First-principles data

Compound; Symmetry; Functional; Result; measured
Rh3Sb4 (rhodium antimonide); #12; DFT (PBE); "mass density 8.99 g/cm^3; energy relative to competing phases 44 meV per atom; cohesive energy 4.41 eV/atom; density of states at the Fermi level 0.46 per eV per atom"; -
Mg2NiRh5B2 (magnesium nickel rhodium boride); #127; r2SCAN meta-GGA; "mass density 8.58 g/cm^3; energy relative to competing phases -32 meV per atom; cohesive energy 5.26 eV/atom; density of states at the Fermi level 0.38 per eV per atom"; -
Ba2LaInO5 (barium lanthanum indium oxide); #46; r2SCAN meta-GGA; "mass density 5.86 g/cm^3; energy relative to competing phases 73 meV per atom; cohesive energy 5.48 eV/atom"; -
stibioclaudetite (SbAsO3); #14; r²SCAN+D4; "mass density 5.05 g/cm^3; energy relative to competing phases -18 meV per atom"; -
Cr2GaN MAX phase; -; DFT (PBEsol); "mass density 7.15 g/cm^3; density of states at the Fermi level 0.68 per eV per atom"; density = 6.82 g/cm³ (theoretical density from lattice parameters)
KBaMnO3; P21/m; r²SCAN+U; mass density 4.29 g/cm^3; -
C2 Mg1 N2; #164; r2SCAN meta-GGA; "mass density 1.63 g/cm^3; energy relative to competing phases 726 meV per atom; cohesive energy 5.18 eV/atom"; -
intermetallic Ca3Ni8Ag; #8; r2SCAN meta-GGA; "mass density 6.47 g/cm^3; energy relative to competing phases 50 meV per atom; cohesive energy 3.94 eV/atom; density of states at the Fermi level 0.73 per eV per atom"; -
BaFeO3 (barium iron oxide); #160; r2SCAN meta-GGA; "mass density 6.16 g/cm^3; energy relative to competing phases -78 meV per atom; cohesive energy 5.31 eV/atom"; BaFeO3 (perovskite type): density = 6.303 g/cm³ (X-ray cell volume)
HfWSi (hafnium tungsten silicide); #216; r2SCAN meta-GGA; "mass density 11.02 g/cm^3; energy relative to competing phases 1298 meV per atom; cohesive energy 5.69 eV/atom; density of states at the Fermi level 0.79 per eV per atom"; -
LiSn2Se3; P-3m1; r²SCAN+rVV10; "mass density 5.64 g/cm^3; energy relative to competing phases 48 meV per atom; cohesive energy 3.44 eV/atom; density of states at the Fermi level 0.47 per eV per atom"; -
U2FeP2 (uranium iron phosphide); #194; DFT (PBE); "mass density 10.88 g/cm^3; energy relative to competing phases -31 meV per atom; cohesive energy 5.74 eV/atom; density of states at the Fermi level 1.73 per eV per atom"; -
NaSrCu2F7 (sodium strontium copper fluoride); #15; r2SCAN meta-GGA; "mass density 4.28 g/cm^3; energy relative to competing phases 43 meV per atom; cohesive energy 4.20 eV/atom"; -
intermetallic Cs2LiBi; #63; r²SCAN+rVV10; "mass density 4.48 g/cm^3; energy relative to competing phases 3 meV per atom; cohesive energy 2.00 eV/atom"; -
CsAuO2 (cesium gold oxide); #63; DFT (PBE); "mass density 5.79 g/cm^3; energy relative to competing phases -160 meV per atom; cohesive energy 3.32 eV/atom"; -
Li5Fe3N4 (lithium iron nitride); #65; r2SCAN meta-GGA; "mass density 3.61 g/cm^3; energy relative to competing phases 105 meV per atom; cohesive energy 3.80 eV/atom"; -